[r²SCAN] La2ZnIrO6 (P21/c): electron effective mass for density of states calculations = 3.2 m_e, conduction band effective density of states Nc at 300 K = 1.4e+20 per cm³, energy difference from the first conduction band to the next with the same spin = 0.00 eV, separation between Ec↑ and Ec↓ = 2.11 eV, hole effective mass = 4.6 m_e, hole density-of-states effective mass = 4.1 m_e
[r2SCAN+U] Li3MoO4 (Pmmn): electron effective mass for density of states calculations = 4.4 m_e, conduction band effective density of states Nc at 300 K = 2.3e+20 per cm³, energy difference from the first conduction band to the next with the same spin = 0.24 eV, hole effective mass = 8.4 m_e, hole density-of-states effective mass = 11 m_e, effective density of states at the valence band edge at 300 K = 8.6e+20 per cm³
[r2SCAN+rVV10] Cs2Se5 (C2/m): electron effective mass for density of states calculations = 0.59 m_e, conduction band effective density of states Nc at 300 K = 1.1e+19 per cm³, energy offset of the second conduction band from the first = 0.70 eV, hole effective mass = 0.69 m_e, hole density-of-states effective mass = 1.3 m_e, effective density of states at the valence band edge at 300 K = 3.7e+19 per cm³
[r2SCAN+rVV10] CsK2AsS4 (I-42m): electron effective mass for density of states calculations = 0.93 m_e, conduction band effective density of states Nc at 300 K = 2.2e+19 per cm³, energy offset of the second conduction band from the first = 2.14 eV, hole effective mass = 5.4 m_e, hole density-of-states effective mass = 7.5 m_e, effective density of states at the valence band edge at 300 K = 5.2e+20 per cm³
[r2SCAN+rVV10] Sn2(BF4)F3 (Pnma): electron effective mass for density of states calculations = 1.2 m_e, conduction band effective density of states Nc at 300 K = 3.4e+19 per cm³, energy offset of the second conduction band from the first = 0.04 eV, hole effective mass = 7.8 m_e, hole density-of-states effective mass = 9.0 m_e, effective density of states at the valence band edge at 300 K = 6.8e+20 per cm³
[r2SCAN+U] YFeGe2O7 (C2/m): electron effective mass for density of states calculations = 28 m_e, conduction band effective density of states Nc at 300 K = 3.7e+21 per cm³, energy difference from the first conduction band to the next with the same spin = 0.00 eV, hole effective mass = 12 m_e, hole density-of-states effective mass = 9.9 m_e, effective density of states at the valence band edge at 300 K = 7.8e+20 per cm³
[r²SCAN] SrPdO2 (Cmcm): electron effective mass for density of states calculations = 4.2 m_e, conduction band effective density of states Nc at 300 K = 2.1e+20 per cm³, energy offset of the second conduction band from the first = 0.13 eV, hole effective mass = 1.3 m_e, hole density-of-states effective mass = 11 m_e, effective density of states at the valence band edge at 300 K = 9.3e+20 per cm³
[r2SCAN+U] KNaMn2F6 (Cm): electron effective mass for density of states calculations = 0.54 m_e, conduction band effective density of states Nc at 300 K = 1e+19 per cm³, energy difference from the first conduction band to the next with the same spin = 1.76 eV, hole effective mass = 15 m_e, hole density-of-states effective mass = 21 m_e, effective density of states at the valence band edge at 300 K = 2.3e+21 per cm³